| formula | symmetry | functional | result |
|---|---|---|---|
| CoSn | C2/m | SG4 | volume of the unit cell 253.2 Å³; number of formula units Z 8 |
| rhombohedral LaOH | R-3m, rhombohedral | HSE06 | volume of the unit cell (hexagonal axes) 280.9 Å³; number of formula units Z 6; volume per atom 15.61 Å³ |
| cubic Ba2TiNbO6 | Fm-3m, cubic | r2SCAN+U | volume of the unit cell 531.6 Å³; number of formula units Z 4 |
| monoclinic Mg2RuZn6 | C2/m, monoclinic | r2SCAN | volume of the unit cell 290.7 Å³; number of formula units Z 2 |
| tetragonal Na4CrO5 | I4, tetragonal | r2SCAN+U | volume of the unit cell (Z = 2) 237.4 Å³ |
| Ca2HfO4 | Pbam | PBE | volume of the unit cell 187.5 Å³; number of formula units Z 2 |
| monoclinic CsRbO2Cl | Cm, monoclinic | r2SCAN+D4 | volume of the unit cell 290.0 Å³; number of formula units Z 2 |
| rhombohedral CrMoO3 | R-3, rhombohedral | r2SCAN+U | volume of the unit cell (hexagonal axes, 30 atoms) 324.3 Å³; volume per atom 10.81 Å³ |